DFT results

With r²SCAN, we obtain for Li2ZnGeS4 (Pc) a highest phonon frequency of 446 cm-1, a highest longitudinal phonon frequency at gamma of 446 cm-1, a mean phonon frequency of 252 cm-1, a Debye temperature of the mean phonon frequency of 484 K, a widest phonon gap of 34 cm-1 and a zero point energy of 46.9 meV/atom.
With r²SCAN+rVV10, we obtain for W3MoTe2Se6 (P-6m2) a highest phonon frequency of 350 cm-1, a highest longitudinal phonon frequency at gamma of 350 cm-1, a mean phonon frequency of 181 cm-1, a Debye temperature of the mean phonon frequency of 346 K, a widest phonon gap of 0 cm-1 and a zero point energy of 33.6 meV/atom.